{"compound": "CaCuIrO5", "space_group": "P1", "method": "r2SCAN", "mean on-site interatomic force constant (IFC) for Ca [N/m]": 102, "mean on-site interatomic force constant (IFC) for Cu [N/m]": 193, "mean on-site interatomic force constant (IFC) for Ir [N/m]": 639, "mean on-site interatomic force constant (IFC) for O [N/m]": 204}
{"compound": "tetragonal Ca4P2Te", "space_group": "I-42d, #122", "method": "r²SCAN+rVV10", "mean on-site interatomic force constant (IFC) for Ca [N/m]": 76, "mean on-site interatomic force constant (IFC) for P [N/m]": 86, "mean on-site interatomic force constant (IFC) for Te [N/m]": 95}
{"compound": "tetragonal Ba2SeO5", "space_group": "I4mm, #107", "method": "r2SCAN", "mean on-site interatomic force constant (IFC) for Ba [N/m]": 95, "mean on-site interatomic force constant (IFC) for Se [N/m]": 742, "mean on-site interatomic force constant (IFC) for O [N/m]": 205}
{"compound": "orthorhombic BeZnSe2", "space_group": "Pna21, #33", "method": "r2SCAN", "mean on-site interatomic force constant (IFC) for Zn [N/m]": 105, "mean on-site interatomic force constant (IFC) for Be [N/m]": 115, "mean on-site interatomic force constant (IFC) for Se [N/m]": 154}
{"compound": "orthorhombic RbAsO2", "space_group": "Pbcm, #57", "method": "r2SCAN", "mean on-site interatomic force constant (IFC) for Rb [N/m]": 44, "mean on-site interatomic force constant (IFC) for As [N/m]": 404, "mean on-site interatomic force constant (IFC) for O [N/m]": 204}
{"compound": "Zr3Pt4Sb4", "space_group": "I-42m", "method": "r2SCAN", "mean on-site interatomic force constant (IFC) for Zr [N/m]": 207, "mean on-site interatomic force constant (IFC) for Pt [N/m]": 169, "mean on-site interatomic force constant (IFC) for Sb [N/m]": 157}
{"compound": "monoclinic Rb2TeSe4", "space_group": "C2/m, #12", "method": "r²SCAN+rVV10", "mean on-site interatomic force constant (IFC) for Rb [N/m]": 31, "mean on-site interatomic force constant (IFC) for Te [N/m]": 81, "mean on-site interatomic force constant (IFC) for Se [N/m]": 89}
{"compound": "alpha-ZrBa2F8", "method": "r2SCAN", "mean on-site interatomic force constant (IFC) for Ba [N/m]": 97, "mean on-site interatomic force constant (IFC) for Zr [N/m]": 463, "mean on-site interatomic force constant (IFC) for F [N/m]": 105}
{"compound": "monoclinic Y4TeSe5", "space_group": "C2/m, #12", "method": "r²SCAN+rVV10", "mean on-site interatomic force constant (IFC) for Y [N/m]": 117, "mean on-site interatomic force constant (IFC) for Te [N/m]": 106, "mean on-site interatomic force constant (IFC) for Se [N/m]": 92}
{"compound": "Ta6Co16Si7", "space_group": "Fm-3m", "method": "r2SCAN", "mean on-site interatomic force constant (IFC) for Ta [N/m]": 169, "mean on-site interatomic force constant (IFC) for Co [N/m]": 225, "mean on-site interatomic force constant (IFC) for Si [N/m]": 231}
{"compound": "La2NiSnO6", "space_group": "P21/c", "method": "r²SCAN+U", "mean on-site interatomic force constant (IFC) for La [N/m]": 183, "mean on-site interatomic force constant (IFC) for Ni [N/m]": 176, "mean on-site interatomic force constant (IFC) for Sn [N/m]": 449, "mean on-site interatomic force constant (IFC) for O [N/m]": 164}
{"compound": "trigonal ZrLi2F6", "method": "r2SCAN", "mean on-site interatomic force constant (IFC) for Li [N/m]": 54, "mean on-site interatomic force constant (IFC) for Zr [N/m]": 460, "mean on-site interatomic force constant (IFC) for F [N/m]": 119}
{"compound": "Sr-celsian (Al2SrSi2O8)", "space_group": "C2/c, #15", "method": "r2SCAN", "mean on-site interatomic force constant (IFC) for Sr [N/m]": 88, "mean on-site interatomic force constant (IFC) for Al [N/m]": 484, "mean on-site interatomic force constant (IFC) for Si [N/m]": 776, "mean on-site interatomic force constant (IFC) for O [N/m]": 348}
{"compound": "Na3Mg(CO3)2Cl", "space_group": "Fd-3", "method": "r2SCAN", "mean on-site interatomic force constant (IFC) for Na [N/m]": 47, "mean on-site interatomic force constant (IFC) for Mg [N/m]": 172, "mean on-site interatomic force constant (IFC) for C [N/m]": 918, "mean on-site interatomic force constant (IFC) for O [N/m]": 403, "mean on-site interatomic force constant (IFC) for Cl [N/m]": 37}
{"compound": "In4Se3S", "space_group": "P63mc", "method": "r²SCAN+rVV10", "mean on-site interatomic force constant (IFC) for In [N/m]": 131, "mean on-site interatomic force constant (IFC) for Se [N/m]": 116, "mean on-site interatomic force constant (IFC) for S [N/m]": 110}
{"compound": "Ba5TeS4", "space_group": "C2/m", "method": "r²SCAN+rVV10", "mean on-site interatomic force constant (IFC) for Ba [N/m]": 70, "mean on-site interatomic force constant (IFC) for Te [N/m]": 74, "mean on-site interatomic force constant (IFC) for S [N/m]": 56}
{"compound": "monoclinic Ni2SrF8", "space_group": "C2, #5", "method": "r²SCAN+U", "mean on-site interatomic force constant (IFC) for Sr [N/m]": 84, "mean on-site interatomic force constant (IFC) for Ni [N/m]": 495, "mean on-site interatomic force constant (IFC) for F [N/m]": 141}
{"compound": "Mg7NiSi4O16", "space_group": "P-1", "method": "r²SCAN+U", "mean on-site interatomic force constant (IFC) for Mg [N/m]": 169, "mean on-site interatomic force constant (IFC) for Ni [N/m]": 213, "mean on-site interatomic force constant (IFC) for Si [N/m]": 752, "mean on-site interatomic force constant (IFC) for O [N/m]": 298}
{"compound": "antiperovskite Sc3AlC", "space_group": "Pm-3m", "method": "r2SCAN", "mean on-site interatomic force constant (IFC) for Sc [N/m]": 144, "mean on-site interatomic force constant (IFC) for Al [N/m]": 77, "mean on-site interatomic force constant (IFC) for C [N/m]": 184}
{"compound": "rhombohedral IrNiF6", "space_group": "R-3, #148", "method": "r²SCAN+U", "mean on-site interatomic force constant (IFC) for Ni [N/m]": 217, "mean on-site interatomic force constant (IFC) for Ir [N/m]": 792, "mean on-site interatomic force constant (IFC) for F [N/m]": 153}
{"compound": "tetragonal InMg2AgTe4", "space_group": "I-42m, #121", "method": "r²SCAN+rVV10", "mean on-site interatomic force constant (IFC) for Ag [N/m]": 48, "mean on-site interatomic force constant (IFC) for Mg [N/m]": 80, "mean on-site interatomic force constant (IFC) for In [N/m]": 118, "mean on-site interatomic force constant (IFC) for Te [N/m]": 102}
{"compound": "La6O8Se", "space_group": "R-3", "method": "r2SCAN", "mean on-site interatomic force constant (IFC) for La [N/m]": 192, "mean on-site interatomic force constant (IFC) for O [N/m]": 109, "mean on-site interatomic force constant (IFC) for Se [N/m]": 142}
{"compound": "monoclinic SnAu", "space_group": "P21/m, #11", "method": "r2SCAN", "mean on-site interatomic force constant (IFC) for Au [N/m]": 63, "mean on-site interatomic force constant (IFC) for Sn [N/m]": 67}
{"compound": "monoclinic Ti2SrO5", "space_group": "C2, #5", "method": "r2SCAN", "mean on-site interatomic force constant (IFC) for Sr [N/m]": 91, "mean on-site interatomic force constant (IFC) for Ti [N/m]": 398, "mean on-site interatomic force constant (IFC) for O [N/m]": 208}